Calculated properties

r2SCAN predicts that BaAu2BAs in I4mm has a unit cell volume of 238.1 Å³, a number of atoms in the cell of 10 and a volume per atom of 23.80 Å³.

PBEsol gives KLiS2 in P63/mmc a unit cell volume of 185.7 Å³ and a number of formula units Z of 2.

r2SCAN+rVV10 gives C<sub>13</sub>H<sub>17</sub>BrO<sub>3</sub> in P2<sub>1</sub>, no. 4 a unit-cell volume (Z = 2) of 627.6 Å³.

EAM (force field) gives Ag3Cu in P4/mmm a unit cell volume of 64.12 Å³, a number of formula units Z of 1 and a volume per atom of 16.03 Å³.

r2SCAN+rVV10 gives BaAlSnH in P3m1, no. 156 a volume of the unit cell of 96.48 Å³ and a number of formula units Z of 1.

PBEsol gives Ag<sub>2</sub>CdGeS<sub>4</sub> in I-4, no. 82 a unit cell volume of 357.0 Å³ and a number of formula units Z of 2.

PBE gives MnP-type palladium monogermanide a cell volume V of 132.3 Å³, a number of formula units Z of 4 and a volume per atom of 16.54 Å³.

PBE gives MgGeN2 in R3m a conventional cell volume (hexagonal axes, 12 atoms) of 147.9 Å³.

mBEEF gives Ag<sub>12</sub>Sn<sub>2</sub>BiSb in I4/mmm, no. 139 a cell volume V of 614.1 Å³ and a number of atoms in the cell of 32.

HSE06+D3 gives C4H5N3O2 in P1 a cell volume V of 133.9 Å³ and a number of atoms in the cell of 14.

MACE-MPA-0 (machine-learned potential) predicts that Na<sub>3</sub>BrI<sub>2</sub> in Cm, no. 8 has a volume of the conventional unit cell (Z = 2) of 509.7 Å³.

r2SCAN gives Ca<sub>2</sub>PdH<sub>4</sub> in I4/mmm, no. 139 a cell volume of 172.3 Å³ and a number of atoms in the cell of 14.

r2SCAN+U gives FeBrO<sub>2</sub> in P2/c, no. 13 a unit cell volume (8 atoms) of 106.1 Å³.

r2SCAN+SOC gives InZn<sub>2</sub> in R-3m, no. 166 a unit-cell volume (hexagonal axes, Z = 3) of 184.7 Å³.

MS-PBEl gives Cu<sub>2</sub>Sn in P-3m1, no. 164 (remark: doubtful: the cell isn't fully relaxed) a volume of the conventional unit cell of 92.53 Å³, a number of atoms in the cell of 6 and a volume per atom of 15.42 Å³.

LDA predicts that Hg<sub>2</sub>TeS in Fmmm, no. 69 has a volume of the unit cell of 783.4 Å³ and a number of formula units Z of 8.

HSE06 gives PtNi3Si2 in P4mm a cell volume V (Z = 1) of 71.41 Å³ and a volume per atom of 11.90 Å³.

rev-vdW-DF2 predicts that ThTe<sub>4</sub> in P4/mcc, no. 124 has a cell volume of 373.9 Å³, a number of atoms in the cell of 10 and a volume per atom of 37.39 Å³.

rVV10 predicts that LaRhO3 in Pnma has a cell volume (20 atoms) of 261.2 Å³.

PBE gives chalcopyrite AgAlSe2 in I-42d a cell volume V of 404.3 Å³, a number of formula units Z of 4 and a volume per atom of 25.27 Å³.

r2SCAN+D4 predicts that Hg2AuTe2F in Pm, #6 has a unit cell volume (12 atoms) of 309.4 Å³.

rMS-RPBEl predicts that Hf<sub>2</sub>Zr<sub>3</sub>Al in Amm2, no. 38 has a cell volume V (Z = 2) of 259.9 Å³.

PET-OMAD-S (machine-learned potential) gives K<sub>2</sub>NaH<sub>3</sub>Cl<sub>6</sub> in C2/m, no. 12 a conventional cell volume of 663.2 Å³ and a number of formula units Z of 2.

SevenNet-l3i5 (machine-learned potential) gives Ca5Ir3S4O8 in Amm2 a conventional cell volume (Z = 2) of 612.9 Å³.